Computed values

Crystal, Space group, Case, Theory, Remark, Result
wurtzite beryllium monoxide, P6₃mc, B(Be)-B(Be) complex, HSE06, -, metastable transition level above valence band (+2/+1) 6.81 eV; metastable transition level below conduction band (+2/+1) 2.76 eV; metastable transition level above valence band (+1/0) 5.32 eV; metastable transition level below conduction band (+1/0) 4.26 eV; metastable transition level above valence band (-2/-3) 8.05 eV; metastable transition level below conduction band (-2/-3) 1.53 eV
Na₂HP₃O₉, P1̄, -, r2SCAN, -, bulk modulus 33 GPa
VRuAs, F4̄3m, conduction electrons, r²SCAN with spin–orbit coupling, "The undoped crystal's own electrons and holes change the coefficient by 10 μV/K or more up to 10¹⁹ per cm³ at 600 K and up to 10²⁰ at 900 K, and the second set's often at heavier doping and lower temperature too. Those values hang on the gap, and on giving electrons and holes the same relaxation time. r2SCAN usually makes a gap too narrow. HSE06 gives these bands a gap of 1.08 eV", "highest power factor over relaxation time (with a coefficient of at least 100 microvolt per K, 300 K) 8.7 ×10¹⁰ W/(m K² s)"
Cu₄AuZn₄, I4/mmm, -, r2SCAN, -, field gradient Vzz (Cu) 1.73 ×10²¹ V/m²; field gradient's asymmetry (Cu) 0.69; quadrupole coupling size (Cu) 9.20 MHz; highest NQR line (Cu) 4.95 MHz; field gradient Vzz (Zn) -1.18 ×10²¹ V/m²; field gradient's asymmetry (Zn) 0.84
Ti6IrSb, Pm-3, -, r2SCAN, -, net moment 0.0 μB/atom
LuNbSe₄, C2/c, -, LDA, doubtful: it includes the strain energy of another functional's geometry, energy of formation -1.0 eV/atom
GeIrSe₄, C2/m, -, r²SCAN+rVV10, -, reflectance (450 nm) 37 %; reflectance (550 nm) 37 %; reflectance (633 nm) 36 %; reflectance (650 nm) 36 %
ordered Sn₀.₂Ge₀.₈S₀.₄Te₀.₆, R3m, -, PET-OMAD-S (machine-learned potential), without LO-TO splitting, top optical phonon 237 cm-1